Computed values

Ag3AuS2 in No. 155 by r2SCAN -> unit cell volume (hexagonal axes) 427.0 Å³, number of atoms in the cell 18, volume per atom 23.72 Å³
C15H15BrN2O3 in No. 2 by r2SCAN+rVV10 -> unit cell volume (Z = 2) 679.7 Å³
AlB2-type ScB2 by vdW-DF3-opt2 -> volume of the conventional unit cell 29.73 Å³, number of formula units Z 1, volume per atom 9.910 Å³
ReCrB2 in No. 38 by HISS -> cell volume 71.07 Å³, number of formula units Z 2
Cs2InCrI3Cl3 in No. 42 by r2SCAN -> cell volume V 1482 Å³, number of formula units Z 4
Hf3CoRh2Bi3 in No. 62 by r2SCAN -> unit-cell volume (36 atoms) 737.6 Å³
Li13Ni2N5 in No. 191 by r2SCAN -> conventional cell volume 216.2 Å³, number of formula units Z 1
ZrSe4 in No. 4 by r2SCAN+rVV10 -> volume of the conventional unit cell (Z = 2) 260.9 Å³
YSi in No. 63 by r2SCAN+D3(BJ) -> unit cell volume (Z = 8) 343.5 Å³
TiMoN2 in No. 38 by PBEsol -> conventional cell volume 153.6 Å³, number of atoms in the cell 16, volume per atom 9.602 Å³
Y3PtAl3Si2 in No. 189 by SevenNet-0 (machine-learned potential) -> unit cell volume (9 atoms) 176.4 Å³
MoRu in No. 51 by HSEsol -> volume of the conventional unit cell (Z = 2) 56.17 Å³